DFT results

1. GaInSb2 (P3m1): PET-OMAD-S (machine-learned potential) volume of the unit cell 252.3 Å³, number of formula units Z 2, volume per atom 31.54 Å³
2. monoclinic Sn3PtO8 (P2/m): r²SCAN cell volume V 141.5 Å³, number of formula units Z 1
3. tetragonal Ca4SbPO (P4/nmm): r2SCAN+rVV10 unit cell volume 327.9 Å³, number of formula units Z 2
4. tetragonal CdMg2N2 (I4/mmm): GGA-PBEsol cell volume V 128.2 Å³, number of atoms in the cell 10
5. NiV2O6 (P2/m): r2SCAN+U volume of the unit cell (18 atoms) 214.7 Å³
6. RbNaZn2Sb2 (P-3m1): r²SCAN unit cell volume 176.5 Å³, number of formula units Z 1
7. trigonal VPbCO (P3m1): rev-vdW-DF2 conventional cell volume 63.38 Å³, number of atoms in the cell 4, volume per atom 15.84 Å³
8. Sc3InAlN5 (Cm): r²SCAN conventional cell volume (20 atoms) 222.1 Å³, volume per atom 11.10 Å³
9. rhombohedral Ga7N3As4 (R3m): GGA-PBEsol unit cell volume (hexagonal axes, Z = 3) 734.3 Å³
10. Mn4NBr5 (C2/m): r2SCAN+U+rVV10 cell volume V 438.0 Å³, number of atoms in the cell 20
11. chalcopyrite silver indium disulfide (I-42d): HSE cell volume 397.1 Å³, number of atoms in the cell 16
12. trigonal Ba3SSe2 (P-3m1): r²SCAN unit cell volume 212.7 Å³, number of atoms in the cell 6, volume per atom 35.45 Å³
13. rock-salt nickelous oxide: rVV10 (remark: not the ground state) cell volume V (Z = 4) 76.49 Å³
14. rhombohedral FeTi2ScO6 (R3): MACE-MPA-0 (machine-learned potential) unit cell volume (hexagonal axes) 333.0 Å³, number of formula units Z 3, volume per atom 11.10 Å³
15. CuPt-ordered AlGaAs2: PET-OMat-S (machine-learned potential) unit cell volume (hexagonal axes, 12 atoms) 284.1 Å³, volume per atom 23.68 Å³
16. MgCdS2 (R3m): PET-MAD-S 1.6+D3(BJ) (machine-learned potential) cell volume (hexagonal axes) 283.5 Å³, number of formula units Z 3
17. orthorhombic barium metaniobate (BaNb2O6) (Pbam): r2SCAN+rVV10 unit-cell volume 247.3 Å³, number of formula units Z 2, volume per atom 13.74 Å³
18. hcp titanium: r²SCAN cell volume V 34.60 Å³, number of atoms in the cell 2, volume per atom 17.30 Å³
19. MgHg2S3 (Imm2): r²SCAN unit cell volume 297.8 Å³, number of atoms in the cell 12, volume per atom 24.82 Å³
20. trigonal HfZr2N3 (P-3m1): GGA-PBEsol volume of the unit cell 69.99 Å³, number of atoms in the cell 6
21. In3GaSe2S2 (R3m): HSE06+D3(BJ) unit cell volume (hexagonal axes) 612.6 Å³, number of atoms in the cell 24
22. HfGeSb2Te6 (Cm): r2SCAN+rVV10 unit cell volume (20 atoms) 643.4 Å³, volume per atom 32.17 Å³
23. orthorhombic Rb2ICl2 (Cmmm): GGA-PBE unit cell volume 1021 Å³, number of formula units Z 4, volume per atom 51.06 Å³
24. orthorhombic lanthanum scandium oxide: GGA-PBEsol cell volume 262.1 Å³, number of atoms in the cell 20, volume per atom 13.11 Å³
25. Cs2HgI4 (P21/m): r²SCAN unit cell volume 706.2 Å³, number of formula units Z 2, volume per atom 50.44 Å³
26. Mg2MnCr3S8 (R-3m): r²SCAN conventional cell volume (hexagonal axes, Z = 3) 797.2 Å³, volume per atom 18.98 Å³
27. trigonal Be2EuAs2 (P-3m1): r2SCAN+rVV10 volume of the unit cell 90.90 Å³, number of formula units Z 1
28. In2SeS (P2/m): rVV10 cell volume 233.8 Å³, number of atoms in the cell 8
29. triclinic TlIBr6 (P-1): GGA-PBEsol unit-cell volume 283.8 Å³, number of formula units Z 1
30. monoclinic bismuth manganese trioxide (BiMnO3) (C2/c): BEEF-vdW unit-cell volume 509.2 Å³, number of formula units Z 8, volume per atom 12.73 Å³
31. AsVSe4 (P-6m2): r2SCAN+rVV10 unit cell volume (Z = 1) 131.0 Å³, volume per atom 21.83 Å³
32. Ca3SiO5 (P-43m): LDA unit cell volume 116.8 Å³, number of atoms in the cell 9